DFT results

formula, symmetry, functional, result
triclinic ZnGaAlSeS2Te, "P1, No. 1", DFT-HSE06, conventional cell volume (7 atoms) 170.8 Å³
Sr2(PO4)I, P21/c, DFT-r2SCAN, conventional cell volume (Z = 4) 639.4 Å³
trigonal Ni8Rh4GeSb8Te7, "P3m1, No. 156", DFT-r2SCAN, conventional cell volume 582.4 Å³; number of formula units Z 1
rhombohedral Sr3CuAg2As3, "R32, No. 155", PET-OMat-S (machine-learned potential), "conventional cell volume (hexagonal axes, 27 atoms) 673.5 Å³"
rhombohedral ScGaSb2, "R-3m, No. 166", DFT-PBEsol, "conventional cell volume (hexagonal axes, 12 atoms) 287.3 Å³"
monoclinic Ge2SSe, "P2_1/m, No. 11", rev-vdW-DF2, conventional cell volume (8 atoms) 178.2 Å³; volume per atom 22.28 Å³
Hg2Al3InSe8, C2, DFT-PBEsol, conventional cell volume (28 atoms) 726.7 Å³; volume per atom 25.95 Å³
orthorhombic BaCa2Ir, "Cmcm, No. 63", r2SCAN+rVV10, conventional cell volume 522.9 Å³; number of formula units Z 4
tetragonal LaFe2C2, "I4/mmm, No. 139", optPBE-vdW, conventional cell volume 125.7 Å³; number of atoms in the cell 10; volume per atom 12.57 Å³
cubic PtP4F12, "I-43m, No. 217", r2SCAN+rVV10, conventional cell volume (34 atoms) 516.5 Å³; volume per atom 15.19 Å³
monoclinic SrMoWS6, "C2, No. 5", PET-OMAD-S (machine-learned potential), conventional cell volume 413.4 Å³; number of formula units Z 2
monoclinic Ti6CN5, "P2/m, No. 10", DFT-PBEsol, conventional cell volume 112.6 Å³; number of atoms in the cell 12